First-principles data

## demicheleite-(Cl) (BiSCl) (space group Pnma)
PET-OMat-S+D3(BJ) (machine-learned potential) results
volume of the conventional unit cell: 303.3 Å³
number of formula units Z: 4